{"compound": "ZnTi2O4", "space_group": "R3m, no. 160", "method": "r²SCAN", "volume of the conventional unit cell (hexagonal axes, 42 atoms) [Å³]": 455.3}
{"compound": "SnSb", "space_group": "I4mm, no. 107", "method": "r2SCAN+rVV10", "volume of the unit cell (4 atoms) [Å³]": 119.2, "volume per atom [Å³]": 29.80}
{"compound": "TaCuNiAl", "space_group": "P4mm", "method": "GGA-PBEsol", "volume of the conventional unit cell [Å³]": 52.78, "number of atoms in the cell": 4}
{"compound": "pyrochlore Lu2Zr2O7", "space_group": "Fd-3m, no. 227", "method": "HSE", "unit cell volume [Å³]": 1124, "number of atoms in the cell": 88}
{"compound": "CsMgAs", "space_group": "P4/nmm", "method": "BEEF-vdW", "cell volume V (Z = 2) [Å³]": 196.9}
{"compound": "Ba8Zr3Sb4O24", "space_group": "I4/mmm", "method": "r²SCAN", "unit cell volume (Z = 2) [Å³]": 1143, "volume per atom [Å³]": 14.65}
{"compound": "CsTl(SO4)2", "space_group": "R-3, no. 148", "method": "r²SCAN", "cell volume V (hexagonal axes, Z = 3) [Å³]": 581.4, "volume per atom [Å³]": 16.15}
{"compound": "Cs2FI", "space_group": "P4/mbm", "method": "vdW-DF-C09", "unit cell volume [Å³]": 303.9, "number of atoms in the cell": 8, "volume per atom [Å³]": 37.99}
{"compound": "Mn2Mo3Pt2Ni3", "space_group": "P4/mmm, no. 123", "method": "PET-OMat-S (machine-learned potential)", "cell volume (Z = 1) [Å³]": 137.3}
{"compound": "Mg2Pd3Al2", "space_group": "R-3m", "method": "r²SCAN", "unit cell volume (hexagonal axes) [Å³]": 342.7, "number of atoms in the cell": 21, "volume per atom [Å³]": 16.32}
{"compound": "Hf2TiAgN", "space_group": "P4/mmm, no. 123", "method": "r²SCAN", "cell volume V [Å³]": 80.55, "number of atoms in the cell": 5}
{"compound": "cubic Hf3N4", "space_group": "I-43d", "method": "GGA-PBEsol", "unit-cell volume [Å³]": 294.2, "number of atoms in the cell": 28}
{"compound": "ZrNbSe4", "space_group": "P2/m, no. 10", "method": "vdW-DF-cx", "cell volume V [Å³]": 136.9, "number of formula units Z": 1}
{"compound": "Ta2Hf3VC3", "space_group": "P3m1, no. 156", "method": "r2SCAN+D3(BJ)", "volume of the unit cell [Å³]": 128.9, "number of formula units Z": 1, "volume per atom [Å³]": 14.33}
{"compound": "Ca3Al2O6", "space_group": "P1, no. 1", "method": "r²SCAN", "unit cell volume [Å³]": 164.6, "number of formula units Z": 1}
{"compound": "double perovskite LiLa2OsO6", "method": "r²SCAN", "volume of the conventional unit cell [Å³]": 249.0, "number of formula units Z": 2}